Computed values

Zn₂CoTeO₆ (C2/c) was studied in r²SCAN+U shifted to the HSE06 gap, where its calculated optical absorption onset relative to Eg equals 1.06 eV, its lowest photon energy with direct absorption coefficient α_dir ≥ 10 μm⁻¹ equals 4.14 eV, its direct absorption coefficient at 589 nm equals 0.00 per μm and its photovoltaic efficiency limit of a 0.5 μm film from direct optical transitions equals 3.3 %.

Within r2SCAN, ordered Cd₀.₂₅Zn₀.₇₅O (P3m1) (for T = 300 K) is found to have a frequency ω at which the normalized cumulative κL reaches 50% of 76 cm-1 and a frequency ω at which the normalized cumulative κL reaches 90% of 166 cm-1.

Sr₂MnTeO₆ (I4/m) was studied in r²SCAN+U, where its largest sphere-integrated spin magnetic moment equals 4.18 Bohr magnetons.

Cd₇S₄Te₃ (R3m) was studied in r2SCAN (remark: doubtful: the gap is so narrow that the bands may be inverted), where its conduction-band effective mass equals 0.10 m0.

Within PBEsol, Mg₄TaPN₆ (Cm) (remark: doubtful) is found to have a conduction-band effective mass of 0.89 m0.

Within r2SCAN, intermetallic Y₅Ag₄Au (P4/mmm) is found to have an elastic stiffness constant C11 of 112 GPa, an elastic stiffness constant C12 of 59.5 GPa, an elastic stiffness constant C13 of 57.7 GPa, an elastic stiffness constant C33 of 112 GPa, an elastic stiffness constant C44 of 34.1 GPa and an elastic stiffness constant C66 of 34.7 GPa.

Within r2SCAN, cesium chromium sulfide (CsCrS₂) (Immm) (ferromagnetically ordered) is found to have an atomic volume of 31.0 A^3/atom.

Electron carriers in tellurium trioxide (C2/m) was studied in HSE06 + SOC, where its thermopower at 900 K for a doping level of 1e+18 cm⁻³ equals -540 μV/K, its thermopower at 900 K for a doping level of 1e+19 cm⁻³ equals -343 μV/K and its thermopower at 900 K for a doping level of 1e+20 cm⁻³ equals -161 μV/K.

Within HSE06, an intermetallic MgYNiCu(110) slab (F4̄3m) (4.6 Å thick film) (remark: doubtful: it includes the strain energy of another functional's geometry) is found to have an E_surf of 0.97 J/m2.

Within HSE06, YAuOSe (Cmme) is found to have a calculated energy band gap of 1.26 eV.

Within r²SCAN+rVV10 with HSE06 band edges, a tetragonal Nb₃Si₂(111) contact to cubic LaN(100) (remark: this method failed a lab check: a barrier's change between two metals on one substrate) is found to have a barrier height ΦBn of -0.593 eV and a barrier height ΦBp of 1.24 eV.

Within r2SCAN, CuTi₂O₂(PO₄)₂ (P2₁/c) is found to have a rate of change of the band gap with pressure of 16.9 meV/GPa, a calculated ∂Eg/∂(ln V) of -1.86 eV, a calculated direct band gap deformation potential ∂Eg,dir/∂ln V of -1.63 eV, a logarithmic derivative of the magnetic moment with respect to volume of 0.03 and a K of 110 GPa.

Within r²SCAN+rVV10, LiAg₂SbSeS₃ (Cm) is found to have an atomic volume of 23.9 A^3/atom.

ordered SnTa₀.₅Nb₀.₅Se₂ (P6̄m2) was studied in r2SCAN, where its average Bader volume of Sn equals 30.1 Å^3, its average Bader volume of Ta equals 14.3 Å^3, its average Bader volume of Nb equals 14.2 Å^3 and its average Bader volume of Se equals 25.2 Å^3.

Within r²SCAN+rVV10, ordered BaGa₀.₅Al₀.₅ (R3m) is found to have a shear elastic modulus of 9.6 GPa, a Young's modulus of 24.8 GPa, a Poisson's ratio ν of 0.29, a ρ_calc of 3.87 g/cm³, a K of 18.9 GPa and a universal anisotropic index of 13.

intermetallic CaYZn₃ (Cmcm) was studied in r2SCAN, where its ρλ along the worst axis equals 39.9 ×10⁻¹⁶ Ω m².

calcium magnesium oxide (Ca₃MgO₄) (Pmmm) was studied in r2SCAN, where its average Bader volume of Ca equals 11.2 Å^3, its average Bader volume of Mg equals 5.3 Å^3 and its average Bader volume of O equals 15.8 Å^3.

cesium thallium scandium iodide (CsTl₂ScI₆) (R3) was studied in r²SCAN+rVV10, where its energy above the convex hull equals 80 meV per atom, its cohesive energy equals 3.01 eV/atom, its ρ_calc equals 4.83 g/cm³ and its ΔHf (incl. SOC) equals -1.123 eV/atom.

intermetallic Ag₂Al (I4/mmm) was studied in HSE06 (remark: without LO-TO splitting), where its highest optical phonon frequency at Γ equals 206 cm-1.

Ga on the Ta site in wolframite-type gallium tantalate (P2/c) was studied in r²SCAN with HSE06 band edges (remark: further charges may be stable), where its zero-phonon line (ZPL) for electron capture at q = -1 equals 3.36 eV, its reorganisation energy λ for electron capture by a centre of charge -1 equals 1.20 eV, its avg. phonon energy (e⁻ capture at q = -1) equals 54 meV, its lower bound on the HR factor for electron capture at charge -1 equals 22.3, its classical barrier for electron capture by multiphonon emission at a center of charge -1 equals 0.97 eV and its Eem (radiative e⁻ capture, initial charge -1) equals 2.16 eV.

Within r2SCAN, Sc₄BCl₆ (Pbam) (for T = 300 K) is found to have a wavenumber below which modes carry 50% of the heat in a polycrystal with 100 nm grains of 82 cm-1 and a wavenumber below which modes carry 90% of the heat in a polycrystal with 100 nm grains of 184 cm-1.

Ac2Zr2O7 (Fd-3m) was studied in r2SCAN, where its energy above the convex hull equals 0.0 meV per atom, its cohesive energy equals 7.25 eV/atom, its ρ_calc equals 7.45 g/cm³ and its ΔHf (incl. SOC) equals -3.770 eV/atom.

As measured, bulk VRu (CsCl type, Pm-3m) has a band gap of 0 eV (a metal, no gap). a B2 VRu(110) slab (Pm3̄m) (8.4 Å thick film) was studied in SOGGA, where its calculated energy band gap equals 0.00 eV.

potassium thallium beryllium chloride (KTlBeCl₄) (P2₁/m) was studied in r²SCAN+rVV10, where its b-axis hole effective mass equals 1.0 m0, its hole effective mass at 14 degrees from the direction perpendicular to the ab plane equals 1.2 m0 and its effective mass of holes at 14° to the a-axis equals 7.3 m0.